{"compound": "orthorhombic KCN", "space_group": "Pmmn, orthorhombic", "method": "HSE06", "theoretical band gap E_g [eV]": 6.89}
{"compound": "PtTa2O6", "space_group": "P42/mnm, tetragonal", "method": "r²SCAN", "remark": "doubtful: a missing or small moment may come from starting with too little spin, or none", "theoretical band gap E_g [eV]": 0.00}
{"compound": "CaAsO2Br", "space_group": "P21/m, monoclinic", "method": "HSE06", "theoretical band gap E_g [eV]": 4.54}
{"compound": "NaGeNbO5", "space_group": "C2/c, monoclinic", "method": "HSE06", "theoretical band gap E_g [eV]": 4.47}